Compound	Space group	Theory	Conventional cell volume [Å³]	Number of atoms in the cell
Mn3Co3AsP2	P-62m	PET-OMat-S (machine-learned potential)	107.2	9